First-principles data

tetragonal TiNbZn6 (space group P4/mmm, tetragonal)
functional: r²SCAN
energy above hull: 3 meV/atom
cohesive energy: 2.70 eV/atom
states at Fermi level: 0.40 per eV per atom
unenhanced Sommerfeld coefficient: 7.60 mJ/(mol K²)
density: 7.50 g/cm³

Sr2CaSn5 (space group Cmcm)
functional: r²SCAN
energy above hull: 36 meV/atom
cohesive energy: 3.35 eV/atom
states at Fermi level: 0.38 per eV per atom
unenhanced Sommerfeld coefficient: 7.12 mJ/(mol K²)
density: 5.50 g/cm³
formation energy with spin-orbit coupling: -0.605 eV/atom

monoclinic Fe3Al4 (space group C2/m, monoclinic)
functional: r²SCAN
energy above hull: 0.0 meV/atom
cohesive energy: 4.30 eV/atom
states at Fermi level: 0.28 per eV per atom
unenhanced Sommerfeld coefficient: 4.62 mJ/(mol K²)
density: 4.85 g/cm³

PtCuAg2 (space group P4mm)
functional: r²SCAN
energy above hull: 55 meV/atom
cohesive energy: 3.87 eV/atom
states at Fermi level: 0.32 per eV per atom
unenhanced Sommerfeld coefficient: 3.00 mJ/(mol K²)
density: 12.9 g/cm³
formation energy with spin-orbit coupling: -0.026 eV/atom

Y7Pd3 (space group P63mc)
functional: r²SCAN
energy above hull: 6 meV/atom
cohesive energy: 4.68 eV/atom
states at Fermi level: 1.10 per eV per atom
unenhanced Sommerfeld coefficient: 25.9 mJ/(mol K²)
density: 5.76 g/cm³

monoclinic Ba2InGa2Sb4 (space group C2/m, monoclinic)
functional: r2SCAN+rVV10
energy above hull: 55 meV/atom
cohesive energy: 3.35 eV/atom
states at Fermi level: 0.19 per eV per atom
unenhanced Sommerfeld coefficient: 4.05 mJ/(mol K²)
density: 6.12 g/cm³
formation energy with spin-orbit coupling: -0.649 eV/atom

hexagonal Mg5Ni9P7 (space group P-6, hexagonal)
functional: r²SCAN
energy above hull: 3 meV/atom
cohesive energy: 4.17 eV/atom
states at Fermi level: 0.48 per eV per atom
unenhanced Sommerfeld coefficient: 23.9 mJ/(mol K²)
density: 5.36 g/cm³

SrLa4Cr5O15 (space group C2/m)
functional: r2SCAN+U
energy above hull: 27 meV/atom
states at Fermi level: 0.50 per eV per atom
unenhanced Sommerfeld coefficient: 29.5 mJ/(mol K²)
density: 6.57 g/cm³

trigonal Zr2Pd4In3 (space group P-3m1, trigonal)
functional: r²SCAN
energy above hull: 85 meV/atom
cohesive energy: 4.50 eV/atom
states at Fermi level: 0.47 per eV per atom
unenhanced Sommerfeld coefficient: 9.90 mJ/(mol K²)
density: 9.54 g/cm³

orthorhombic CuMnS2 (space group Pmma, orthorhombic)
functional: r²SCAN
energy above hull: 41 meV/atom
cohesive energy: 3.93 eV/atom
states at Fermi level: 0.27 per eV per atom
unenhanced Sommerfeld coefficient: 2.56 mJ/(mol K²)
density: 4.37 g/cm³

cubic BaPt4Sn12 (space group Im-3, cubic)
functional: r²SCAN
energy above hull: 0.0 meV/atom
cohesive energy: 4.21 eV/atom
states at Fermi level: 0.44 per eV per atom
unenhanced Sommerfeld coefficient: 17.5 mJ/(mol K²)
density: 9.05 g/cm³
formation energy with spin-orbit coupling: -0.438 eV/atom

cubic ZrNiPdZn (space group F-43m, cubic)
functional: r²SCAN
energy above hull: 71 meV/atom
cohesive energy: 4.47 eV/atom
states at Fermi level: 0.61 per eV per atom
unenhanced Sommerfeld coefficient: 5.76 mJ/(mol K²)
density: 8.81 g/cm³

CuMg6ZnO8 (space group P4/mmm)
functional: r²SCAN
energy above hull: 30 meV/atom
cohesive energy: 4.90 eV/atom
states at Fermi level: 0.06 per eV per atom
unenhanced Sommerfeld coefficient: 2.2 mJ/(mol K²)
density: 4.47 g/cm³

rhombohedral YRh2IrGa4 (space group R-3m, rhombohedral)
functional: r²SCAN
energy above hull: 107 meV/atom
cohesive energy: 4.88 eV/atom
states at Fermi level: 0.29 per eV per atom
unenhanced Sommerfeld coefficient: 5.44 mJ/(mol K²)
density: 9.71 g/cm³
formation energy with spin-orbit coupling: -0.691 eV/atom

BaAgSi3 (space group I4mm)
functional: r²SCAN
energy above hull: 111 meV/atom
cohesive energy: 3.98 eV/atom
states at Fermi level: 0.23 per eV per atom
unenhanced Sommerfeld coefficient: 2.70 mJ/(mol K²)
density: 5.20 g/cm³

tetragonal Ir2FeAl (space group P4/mmm, tetragonal)
functional: r²SCAN
energy above hull: 29 meV/atom
cohesive energy: 6.23 eV/atom
states at Fermi level: 0.27 per eV per atom
unenhanced Sommerfeld coefficient: 2.56 mJ/(mol K²)
density: 14.36 g/cm³
formation energy with spin-orbit coupling: -0.583 eV/atom